Computed values

r2SCAN+U gives LaMnF6 (space group P4/nmm) a unit cell volume of 258.7 Å³ and a number of formula units Z of 2.
DFT-r2SCAN gives SnSi3O8 (space group P3m1) a unit cell volume (12 atoms) of 232.1 Å³.